Calculated properties

r²SCAN run on PdPt9Sn2 (P4/mmm) finished: unit cell volume (12 atoms) = 191.0 Å³, volume per atom = 15.92 Å³
r2SCANh run on hexagonal KBeNbO4 (P63, #173) finished: unit cell volume (14 atoms) = 216.4 Å³
r2SCAN+rVV10 run on ZnS2 (Pa-3) finished: unit cell volume (Z = 4) = 207.7 Å³
GGA-PBEsol run on MgCdHgZnS4 (Pm) finished: unit cell volume = 182.5 Å³, number of formula units Z = 1
r2SCANh run on orthorhombic Zr23TiO24N16 (Pmm2, #25) finished: unit cell volume (64 atoms) = 904.3 Å³
r²SCAN run on monoclinic Rb2CaNp3O12 (C2/m, #12) finished: unit cell volume = 670.3 Å³, number of atoms in the cell = 36
GGA-PBEsol run on monoclinic ordered Ga0.25Al0.75N (Cm, #8) finished: unit cell volume = 171.3 Å³, number of atoms in the cell = 16, volume per atom = 10.71 Å³
r2SCAN+rVV10 run on triclinic Sc(NO3)3·5H2O (P-1, #2) finished: unit cell volume = 533.1 Å³, number of atoms in the cell = 56
r²SCAN run on orthorhombic BaMg5Ga2 (Immm, #71) finished: unit cell volume = 400.5 Å³, number of formula units Z = 2
GGA-PBE run on Ru finished: unit cell volume (2 atoms) = 27.51 Å³, volume per atom = 13.75 Å³
LAK run on tetragonal Al2PN (P-4m2, #115) finished: unit cell volume (Z = 1) = 59.84 Å³
r2SCAN+rVV10 run on monoclinic RhBr3 (C2/m, #12) finished: unit cell volume (16 atoms) = 413.6 Å³
LDA run on hexagonal LaZnSi (P-6m2, #187) finished: unit cell volume (3 atoms) = 64.23 Å³
vdW-DF-cx run on β-GaSe (P63/mmc) finished: unit cell volume = 195.1 Å³, number of atoms in the cell = 8
EAM (force field) run on tetragonal Pd5Au (P4/mmm, #123) finished: unit cell volume (Z = 1) = 90.58 Å³
rVV10 run on Sn2HfSiO6 (R3) finished: unit cell volume (hexagonal axes, 30 atoms) = 469.5 Å³